{"formula": "Ba₃La₃MgSe₈", "sg": "R-3m, #166", "xc": "r²SCAN+rVV10", "mean interband ε2 from 800 to 2500 nm": 0.29}
{"formula": "BaAu₅Ge₂", "sg": "Immm, #71", "xc": "DFT (r2SCAN)", "mean interband ε2 from 800 to 2500 nm": 25}
{"formula": "YSc₂Ru₂", "sg": "P4/mbm, #127", "xc": "DFT (r2SCAN)", "mean interband ε2 from 800 to 2500 nm": 40}
{"formula": "CaZn₂", "sg": "P6/mmm, #191", "xc": "DFT (r2SCAN)", "mean interband ε2 from 800 to 2500 nm": 21}